Simulation summary

Within r2SCAN+rVV10 shifted to the HSE06 gap, C₁₆H₁₄Cu₂I₂S₂ (P1̄) is found to have a photon energy hν at the 1 per micron onset of direct absorption of 3.77 eV, a calculated absorption onset relative to the band gap of 0.07 eV, a photon energy hν at the 10 per micron onset of direct absorption of 4.05 eV, a direct contribution to the absorption coefficient at 589 nm of 0.00 per μm and an ideal solar cell efficiency for a 0.5 μm thick absorber with direct absorption only of 0.3 %. Within r2SCAN shifted to the HSE06 gap, AcGaNpO₆ (P312) is found to have a photon energy hν at the 1 per micron onset of direct absorption of 3.86 eV, a calculated absorption onset relative to the band gap of 0.26 eV, a photon energy hν at the 10 per micron onset of direct absorption of 4.59 eV, a direct contribution to the absorption coefficient at 589 nm of 0.00 per μm and an ideal solar cell efficiency for a 0.5 μm thick absorber with direct absorption only of 0.4 %. Ca(BF4)F (C2/c) was studied in r2SCAN shifted to the HSE06 gap, where its photon energy hν at the 1 per micron onset of direct absorption equals 9.07 eV, its calculated absorption onset relative to the band gap equals 0.06 eV, its photon energy hν at the 10 per micron onset of direct absorption equals 10.80 eV, its direct contribution to the absorption coefficient at 589 nm equals 0.00 per μm and its ideal solar cell efficiency for a 0.5 μm thick absorber with direct absorption only equals 0.0 %. CsNaAgH3 (P21/m) was studied in r2SCAN shifted to the HSE06 gap, where its photon energy hν at the 1 per micron onset of direct absorption equals 3.07 eV, its calculated absorption onset relative to the band gap equals 0.13 eV, its photon energy hν at the 10 per micron onset of direct absorption equals 3.40 eV, its direct contribution to the absorption coefficient at 589 nm equals 0.00 per μm and its ideal solar cell efficiency for a 0.5 μm thick absorber with direct absorption only equals 3.5 %. NaPaTiO₅ (C2/c) was studied in r2SCAN shifted to the HSE06 gap, where its photon energy hν at the 1 per micron onset of direct absorption equals 5.67 eV, its calculated absorption onset relative to the band gap equals 0.28 eV, its photon energy hν at the 10 per micron onset of direct absorption equals 5.91 eV, its direct contribution to the absorption coefficient at 589 nm equals 0.00 per μm and its ideal solar cell efficiency for a 0.5 μm thick absorber with direct absorption only equals 0.0 %. Within r2SCAN shifted to the HSE06 gap, Cs₂AgAuH₆ (I4/mmm) is found to have a photon energy hν at the 1 per micron onset of direct absorption of 3.47 eV, a calculated absorption onset relative to the band gap of 0.21 eV, a photon energy hν at the 10 per micron onset of direct absorption of 3.52 eV, a direct contribution to the absorption coefficient at 589 nm of 0.00 per μm and an ideal solar cell efficiency for a 0.5 μm thick absorber with direct absorption only of 1.3 %. K₃PO₃Se (P2₁/m) was studied in r2SCAN shifted to the HSE06 gap, where its photon energy hν at the 1 per micron onset of direct absorption equals 4.70 eV, its calculated absorption onset relative to the band gap equals 0.21 eV, its photon energy hν at the 10 per micron onset of direct absorption equals 5.75 eV, its direct contribution to the absorption coefficient at 589 nm equals 0.00 per μm and its ideal solar cell efficiency for a 0.5 μm thick absorber with direct absorption only equals 0.0 %. Within r2SCAN shifted to the HSE06 gap, LiH₂C₅O₄ (P1̄) is found to have a photon energy hν at the 1 per micron onset of direct absorption of 4.31 eV, a calculated absorption onset relative to the band gap of 0.07 eV, a photon energy hν at the 10 per micron onset of direct absorption of 4.32 eV, a direct contribution to the absorption coefficient at 589 nm of 0.00 per μm and an ideal solar cell efficiency for a 0.5 μm thick absorber with direct absorption only of 0.0 %. SrRuTaO₆ (P312) was studied in r2SCAN shifted to the HSE06 gap, where its photon energy hν at the 1 per micron onset of direct absorption equals 2.97 eV, its calculated absorption onset relative to the band gap equals 0.11 eV, its photon energy hν at the 10 per micron onset of direct absorption equals 3.18 eV, its direct contribution to the absorption coefficient at 589 nm equals 0.00 per μm and its ideal solar cell efficiency for a 0.5 μm thick absorber with direct absorption only equals 4.5 %. LuMg₂Cr₃S₈ (R3̄m) was studied in r2SCAN shifted to the HSE06 gap, where its photon energy hν at the 1 per micron onset of direct absorption equals 2.81 eV, its calculated absorption onset relative to the band gap equals 0.25 eV, its photon energy hν at the 10 per micron onset of direct absorption equals 3.15 eV, its direct contribution to the absorption coefficient at 589 nm equals 0.00 per μm and its ideal solar cell efficiency for a 0.5 μm thick absorber with direct absorption only equals 6.2 %. Cs₂ThF₆ (Immm) was studied in r2SCAN shifted to the HSE06 gap, where its photon energy hν at the 1 per micron onset of direct absorption equals 9.00 eV, its calculated absorption onset relative to the band gap equals 0.47 eV, its photon energy hν at the 10 per micron onset of direct absorption equals 9.27 eV, its direct contribution to the absorption coefficient at 589 nm equals 0.00 per μm and its ideal solar cell efficiency for a 0.5 μm thick absorber with direct absorption only equals 0.0 %. Within r2SCAN+rVV10 shifted to the HSE06 gap, Zn4(P2S6)3 (C2/m) is found to have a photon energy hν at the 1 per micron onset of direct absorption of 3.17 eV, a calculated absorption onset relative to the band gap of 0.40 eV, a photon energy hν at the 10 per micron onset of direct absorption of 3.97 eV, a direct contribution to the absorption coefficient at 589 nm of 0.00 per μm and an ideal solar cell efficiency for a 0.5 μm thick absorber with direct absorption only of 3.0 %. Within r2SCAN+rVV10 shifted to the HSE06 gap, C₁₄H₁₀ClNO₆ (P1̄) is found to have a photon energy hν at the 1 per micron onset of direct absorption of 4.18 eV, a calculated absorption onset relative to the band gap of 0.02 eV, a photon energy hν at the 10 per micron onset of direct absorption of 4.23 eV, a direct contribution to the absorption coefficient at 589 nm of 0.00 per μm and an ideal solar cell efficiency for a 0.5 μm thick absorber with direct absorption only of 0.0 %. Tl2TiW3O12 (R-3m) was studied in r2SCAN shifted to the HSE06 gap, where its photon energy hν at the 1 per micron onset of direct absorption equals 4.12 eV, its calculated absorption onset relative to the band gap equals 0.21 eV, its photon energy hν at the 10 per micron onset of direct absorption equals 4.52 eV, its direct contribution to the absorption coefficient at 589 nm equals 0.00 per μm and its ideal solar cell efficiency for a 0.5 μm thick absorber with direct absorption only equals 0.0 %. Within r2SCAN shifted to the HSE06 gap, KNH₂SO₃ (Pbcm) is found to have a photon energy hν at the 1 per micron onset of direct absorption of 8.27 eV, a calculated absorption onset relative to the band gap of 1.13 eV, a photon energy hν at the 10 per micron onset of direct absorption of 9.08 eV, a direct contribution to the absorption coefficient at 589 nm of 0.00 per μm and an ideal solar cell efficiency for a 0.5 μm thick absorber with direct absorption only of 0.0 %. Within r2SCAN shifted to the HSE06 gap, RbBa2IO6 (R-3) is found to have a photon energy hν at the 1 per micron onset of direct absorption of 5.30 eV, a calculated absorption onset relative to the band gap of 0.65 eV, a photon energy hν at the 10 per micron onset of direct absorption of 6.16 eV, a direct contribution to the absorption coefficient at 589 nm of 0.00 per μm and an ideal solar cell efficiency for a 0.5 μm thick absorber with direct absorption only of 0.0 %. (NH₄)₂VOF₄·H₂O (P2₁/c) was studied in r2SCAN+U+rVV10 shifted to the HSE06 gap, where its photon energy hν at the 1 per micron onset of direct absorption equals 7.03 eV, its calculated absorption onset relative to the band gap equals 2.57 eV, its photon energy hν at the 10 per micron onset of direct absorption equals 7.10 eV, its direct contribution to the absorption coefficient at 589 nm equals 0.00 per μm and its ideal solar cell efficiency for a 0.5 μm thick absorber with direct absorption only equals 0.0 %. Sr2O(CN2) (R-3m) was studied in r2SCAN shifted to the HSE06 gap, where its photon energy hν at the 1 per micron onset of direct absorption equals 5.08 eV, its calculated absorption onset relative to the band gap equals 0.17 eV, its photon energy hν at the 10 per micron onset of direct absorption equals 5.42 eV, its direct contribution to the absorption coefficient at 589 nm equals 0.00 per μm and its ideal solar cell efficiency for a 0.5 μm thick absorber with direct absorption only equals 0.0 %. Within r2SCAN shifted to the HSE06 gap+SOC, CaPb3Br8 (R-3m) is found to have a photon energy hν at the 1 per micron onset of direct absorption of 2.96 eV, a calculated absorption onset relative to the band gap of 0.08 eV, a photon energy hν at the 10 per micron onset of direct absorption of 3.53 eV, a direct contribution to the absorption coefficient at 589 nm of 0.00 per μm and an ideal solar cell efficiency for a 0.5 μm thick absorber with direct absorption only of 4.9 %. Within r2SCAN shifted to the HSE06 gap, Ba₂SrPoO₆ (R3̄) is found to have a photon energy hν at the 1 per micron onset of direct absorption of 3.87 eV, a calculated absorption onset relative to the band gap of 0.40 eV, a photon energy hν at the 10 per micron onset of direct absorption of 4.24 eV, a direct contribution to the absorption coefficient at 589 nm of 0.00 per μm and an ideal solar cell efficiency for a 0.5 μm thick absorber with direct absorption only of 0.2 %. Within r2SCAN+rVV10 shifted to the HSE06 gap, C₅H₉NO₆S (P1̄) is found to have a photon energy hν at the 1 per micron onset of direct absorption of 4.59 eV, a calculated absorption onset relative to the band gap of 0.14 eV, a photon energy hν at the 10 per micron onset of direct absorption of 4.61 eV, a direct contribution to the absorption coefficient at 589 nm of 0.00 per μm and an ideal solar cell efficiency for a 0.5 μm thick absorber with direct absorption only of 0.0 %. Within r2SCAN shifted to the HSE06 gap, TlHg₂InF₈ (P1̄) is found to have a photon energy hν at the 1 per micron onset of direct absorption of 3.45 eV, a calculated absorption onset relative to the band gap of 0.64 eV, a photon energy hν at the 10 per micron onset of direct absorption of 3.58 eV, a direct contribution to the absorption coefficient at 589 nm of 0.00 per μm and an ideal solar cell efficiency for a 0.5 μm thick absorber with direct absorption only of 1.2 %. Within r2SCAN shifted to the HSE06 gap, MgMo₂O₇ (P2₁) is found to have a photon energy hν at the 1 per micron onset of direct absorption of 5.17 eV, a calculated absorption onset relative to the band gap of 0.04 eV, a photon energy hν at the 10 per micron onset of direct absorption of 5.21 eV, a direct contribution to the absorption coefficient at 589 nm of 0.00 per μm and an ideal solar cell efficiency for a 0.5 μm thick absorber with direct absorption only of 0.0 %. C₅H₆O₄Zn (P2/c) was studied in r2SCAN+rVV10 shifted to the HSE06 gap, where its photon energy hν at the 1 per micron onset of direct absorption equals 7.00 eV, its calculated absorption onset relative to the band gap equals 0.24 eV, its photon energy hν at the 10 per micron onset of direct absorption equals 7.33 eV, its direct contribution to the absorption coefficient at 589 nm equals 0.00 per μm and its ideal solar cell efficiency for a 0.5 μm thick absorber with direct absorption only equals 0.0 %.